We ran r2SCAN on ScZr4TiSi4 [P4/m] and found that its net magnetization is 0.12 μ_B/atom. We ran r2SCAN on Al3PAsSb [C2221] and found that its lowest zone-center optical phonon frequency (negative if imaginary) is 82.20 cm⁻¹, its orientation-averaged phonon thermal conductivity at room temperature is 33.01 W/m-K and its Tr(κ_L)/3 at room temperature with zero isotopic mass variance is 33.43 W/m-K. When trigonal Ta₂ZrV₂N₅ [P3m1, No. 156] is calculated with AM05, the DOS near E_F (about ±0.2 eV) is 0.251 states/eV per atom. We ran HSE06 on a H interstitial in orthorhombic CdZn₃Se₄ [Amm2, No. 38] and found that its (+/-) defect level above the top of the valence band is 1.52 eV and its (+/-) defect level below the bottom of the conduction band is 0.51 eV. When a (110) slab of cubic germanium(IV) oxide (GeO₂) [Fd3̄m, No. 227] is calculated with r2SCAN, the surface ionization energy is 7.81 eV. When SrZr2N3 [P-3m1] is calculated with r2SCAN, the smallest principal plasma frequency ħω_p is 3.38 eV, the ratio of the second-largest to the largest principal plasma energy is 1, the solar absorptance of a flat surface is 54 %, the daylight transmittance at a film thickness of 10 nm is 86 %, the LSPR quality factor −ε′/ε″ (λ = 633 nm) is 0.00 and the optical reflectivity at a wavelength of 633 nm is 13 %. We ran HSE06 on monoclinic Na₂CaThSe₄ [P2/m, No. 10] and found that its computed min. direct gap is 2.69 eV, its computed electronic band gap E_g with SOC included is 2.59 eV and its computed minimum direct band gap with spin-orbit coupling is 2.59 eV. We ran MS2 on trigonal NiCu₃Al₂ [P3̄m1, No. 164] and found that its computed band-gap energy is 0.00 eV. When rhombohedral RbTlV₂Cl₈ [R3̄, No. 148] is calculated with r²SCAN+U+rVV10, the formation energy relative to the convex hull is 100 meV atom⁻¹, the calculated density is 3.15 g/cc and the formation enthalpy with spin-orbit coupling is -1.492 eV atom⁻¹. We ran r²SCAN with spin–orbit coupling on wurtz-stannite Cu₂HgSiS₄ (remark: The undoped crystal's own electrons and holes change the coefficient by 10 μV/K or more up to 10¹⁸ per cm³ at 600 K and up to 10¹⁹ at 900 K, and the second set's often at heavier doping and lower temperature too. Those values, of which some even have their sign reversed, hang on the gap, and on giving electrons and holes the same relaxation time. r2SCAN usually makes a gap too narrow. HSE06 gives these bands a gap of 1.64 eV) and found that its S_undoped(600 K) with DOS scattering is -608 uV/K and its S_undoped(900 K) with DOS scattering is -398 uV/K. When La4Ni3O8 [I4/mmm] is calculated with r²SCAN+U, the constant-volume specific heat capacity at 298 K is 0.372 kJ/(kg K). We ran r2SCAN on tetragonal Sr₄Ir₄Ga₂SiGe [I4mm, No. 107] (+1.2% strain applied along the [100] axis) and found that its computed band-gap energy is 0.00 eV. When FeSn2 [I4/mcm] (+4.5% shear strain between [100] and [001]) is calculated with HSE06, the DOS near E_F (about ±0.2 eV) is 0.258 states/eV per atom, the degree of spin polarisation around E_F is 6.45 % and the max. atomic spin moment m_s is 2.671 Bohr magnetons. When unstrained FeSn2 (tetragonal, I4/mcm) is measured, the ordered moment is 1.6 μB (for Fe, neutron diffraction). When Rb2CaZn3F12 [R-3m] is calculated with HSE06, the computed band-gap energy is 0.00 eV. We ran RPA+ on r²SCAN's orbitals on migration of the F interstitial in SiGe (ordered zinc-blende, 1+ charge state) (remark: At the lowest form or the saddle a carrier is only weakly bound, and spreads over much of the supercell; r2SCAN's gap at that k-point is only 0.36 eV in one structure, and the RPA is unsure at small gaps; not checked against measurements) and found that its activation energy for 3D migration is 1.22 eV. We ran PET-OMAD-S+D3(BJ) (machine-learned potential) on a two-dimensional crystal of monoclinic ScSb₅Se₆Te₃ [Cm, No. 8] (1 ML) and found that its energy of cleavage is 0.72 J/m^2. We ran OFR2 on cubic PtRh₃Al₄ [Im3̄m, No. 229] (cell parameters taken from PtNi₃Al₄) and found that its computed band-gap energy is 0.00 eV. We ran r²SCAN+rVV10 on triclinic C₁₂H₃₄Gd₂N₂O₂₆P₄ [P1̄, No. 2] and found that its Curie-Weiss temperature θ_CW is -0.18 K. When tetragonal Ca₂LaAu₃ [P4/mmm, No. 123] is calculated with r2SCAN, the average Bader volume of Ca is 14.1 Å³, the average Bader volume of La is 21.9 Å³ and the average Bader volume of Au is 32.7 Å³. When rhombohedral PdAu₈Al₆ [R3̄, No. 148] is calculated with r2SCAN, the average imaginary part of the interband relative permittivity (800–2500 nm) is 49. When tetragonal Pb₂CdSnS₄ [P4mm, No. 99] (ε_biax = +1.5% in the (001) plane) is calculated with HSE06, the computed direct band gap is 0.456 eV. When CaMnTeO6 [P312] (at 600 K) is calculated with r²SCAN+U, the κ_L,a is 7.9 W/m-K, the LTC along the b-axis is 7.9 W/m-K and the c-axis lattice thermal conductivity is 2.9 W/m-K. We ran r²SCAN-L on a (110)-oriented cubic MgPd₂Ga surface [Fm3̄m, No. 225] (slab thickness = 6.5 Å) (remark: doubtful: it includes the strain energy of another functional's geometry) and found that its surface energy σ is 1.00 J/m^2. When tetragonal zinc titanium nitride (ZnTiN₂) [I4̄2d, No. 122] (absolute temperature 300 K) is calculated with r2SCAN, the κ_L along a in a single 100 nm grain is 11 W/m-K, the lattice contribution to the thermal conductivity along b within one grain of size 100 nm is 11 W/m-K and the grain-interior phonon thermal conductivity parallel to c at 100 nm grain size is 12 W/m-K. We ran PBEsol on cubic Ag₇Sn [Fm3̄m, No. 225] (+1.5% equibiaxial strain in (111), other strain components zero) and found that its lowest zone-center optical phonon frequency (negative if imaginary) is 60.99 cm⁻¹. We ran HSE06 on triclinic C₁₇H₁₇N₃ [P1̄, No. 2] and found that its computed min. direct gap is 4.46 eV and its computed electronic band gap E_g with SOC included is 4.44 eV. When rhombohedral Sc₈Si₄TeSe₃ [R3̄m, No. 166] is calculated with GAM, the Hill shear modulus is 39.60 GPa, the isotropic Young's modulus in the Voigt–Reuss–Hill (VRH) scheme is 99.62 GPa, the elastic stiffness c11 is 111.6 GPa, the elastic stiffness c12 is 39.71 GPa, the elastic stiffness c13 is 49.32 GPa and the elastic stiffness c33 is 118.6 GPa. We ran r2SCAN on orthorhombic Nb₂CoIr₅ [Amm2, No. 38] and found that its plasma frequency is 3.60 eV, its root-mean-square Fermi velocity is 4.22 ×10⁵ m/s, its product of electrical resistivity ρ and carrier mean free path λ is 17.8 ×10⁻¹⁶ Ω m², its minimum plasma frequency is 3.11 eV, its max. plasma freq. is 3.92 eV and its product of resistivity and electron mean free path along the most favourable axis is 14.7 ×10⁻¹⁶ Ω m². We ran LDA on trigonal germanium carbide (GeC) [P3m1, No. 156] (pressurized to 10 GPa) and found that its computed direct band gap is 3.497 eV. We ran r2SCAN on rhombohedral CaMg₂Ag₄Zn [R3̄m, No. 166] and found that its hyperbolic bandwidth is 0.00 eV and its average imaginary part of the interband relative permittivity (800–2500 nm) is 35. When tetragonal Ga₂SiS [I4̄2d, No. 122] is calculated with r2SCAN, the incompressibility is 69 GPa. We ran r²SCAN+rVV10 on melt-quenched amorphous Ge₀.₃₅S₀.₃₅Te₀.₃ (remark: a learned potential made the glass) and found that its mean Born effective charge of germanium is 2.33 e, its mean Born effective charge of sulfur is -1.77 e and its mean Born effective charge of tellurium is -0.63 e.